First-principles data

We ran HISS on orthorhombic Ca₂Cs₂H₂Cl₃F (#69) and found that its unit cell volume (40 atoms) is 1015 Å³ and its volume per atom is 25.39 Å³.

We ran HSE06+D3 on Ca2OCl2 (P-3m1) and found that its volume of the conventional unit cell is 107.2 Å³, its number of formula units Z is 1 and its volume per atom is 21.44 Å³.

When trigonal SbNbP₂Cl₂ (#156) is calculated with PBE+D3(BJ), the cell volume V (Z = 1) is 128.4 Å³ and the volume per atom is 21.39 Å³.

We ran AM05 on hexagonal WSi2 (P6222) and found that its volume of the unit cell (9 atoms) is 118.7 Å³.

We ran PBEsol on rhombohedral SrBa₂Li₃P₃ (#155) and found that its cell volume V (hexagonal axes, 27 atoms) is 636.4 Å³ and its volume per atom is 23.57 Å³.

We ran PBEsol on In2Sn7 (P-31m) and found that its cell volume (Z = 1) is 237.4 Å³.

We ran r2SCAN+rVV10 on orthorhombic AgAcSb₂ (#44) and found that its cell volume V (Z = 4) is 453.3 Å³ and its volume per atom is 28.33 Å³.

When cubic Rb₃Sb is calculated with PBEsol, the unit-cell volume is 671.3 Å³ and the number of formula units Z is 4.

When orthorhombic Si₃N₂O₃ (#63) is calculated with PBEsol, the unit cell volume is 282.7 Å³, the number of atoms in the cell is 32 and the volume per atom is 8.836 Å³.

When tetragonal ordered BaAl₂Si₁.₅Sn₀.₅ (#115) is calculated with AM05, the unit cell volume is 227.0 Å³, the number of atoms in the cell is 10 and the volume per atom is 22.70 Å³.

When wurtzite ZnTe is calculated with PBE, the unit cell volume is 118.1 Å³ and the number of formula units Z is 2.

When rhombohedral V₂NbC₂ (#166) is calculated with HSE06, the unit cell volume (hexagonal axes) is 163.1 Å³ and the number of atoms in the cell is 15.

When FeVSe3 (P1) is calculated with r2SCAN+rVV10, the unit-cell volume is 215.4 Å³, the number of formula units Z is 2 and the volume per atom is 21.54 Å³.

When CsGa6Sb7 (P21) is calculated with r2SCAN+rVV10, the unit-cell volume (Z = 4) is 1743 Å³ and the volume per atom is 31.12 Å³.

We ran r²SCAN on tetragonal PdNa₂ (#140) and found that its cell volume (Z = 4) is 279.8 Å³.

When Zn(SH)Br (P63mc) is calculated with r2SCAN+rVV10, the unit cell volume is 147.8 Å³ and the number of formula units Z is 2.

When cubic VCrKF₆ (#216) is calculated with PBE, the cell volume is 514.4 Å³ and the number of atoms in the cell is 36.

When SrHfSb (I4/mmm) is calculated with r²SCAN, the unit cell volume is 351.3 Å³ and the number of atoms in the cell is 12.

We ran PET-MAD-S 1.6 (machine-learned potential) on rhombohedral PdPtRb₄F₁₂ (#166) and found that its conventional cell volume (hexagonal axes) is 932.9 Å³ and its number of formula units Z is 3.

We ran PBEsol on cubic SnZn₃O (#221) and found that its unit-cell volume is 77.37 Å³ and its number of atoms in the cell is 5.

When cubic SnTiSrBaO₆ (#216) is calculated with PBEsol, the cell volume V is 518.2 Å³ and the number of formula units Z is 4.

When ScAlO3 (C2/m) is calculated with MACE-MPA-0 (machine-learned potential), the unit cell volume is 231.2 Å³ and the number of atoms in the cell is 20.

We ran TM on BN (F-43m) and found that its volume of the conventional unit cell is 47.00 Å³ and its number of atoms in the cell is 8.

When tetragonal ZnMn₂LiN (#123) is calculated with r²SCAN, the volume of the unit cell (5 atoms) is 61.25 Å³ and the volume per atom is 12.25 Å³.

We ran r²SCAN on trigonal Ga₂Ni₂Cr (#164) and found that its cell volume is 69.00 Å³ and its number of formula units Z is 1.

When tetragonal Sn₂ZrGeO₈ (#82) is calculated with PBE, the volume of the unit cell is 271.1 Å³, the number of atoms in the cell is 24 and the volume per atom is 11.30 Å³.

When monoclinic MnCuSr₃O₆ (#15) is calculated with r2SCAN+U, the cell volume is 581.2 Å³ and the number of formula units Z is 4.

When beta-Fe₂O₅P is calculated with PBE, the unit cell volume is 367.4 Å³ and the number of atoms in the cell is 32.

We ran SevenNet-0 (machine-learned potential) on trigonal TiZr₅O₃ (#157) and found that its cell volume is 134.4 Å³ and its number of formula units Z is 1.

When AuAlS2 (P42/m) is calculated with LDA, the conventional cell volume (8 atoms) is 178.0 Å³ and the volume per atom is 22.25 Å³.

We ran r2SCAN+rVV10 on monoclinic AlB₃N₃As (#6) and found that its unit cell volume is 79.79 Å³ and its number of atoms in the cell is 8.

When La2FeAlO6 (Fm-3m) is calculated with PBEsol+U, the conventional cell volume (40 atoms) is 452.6 Å³.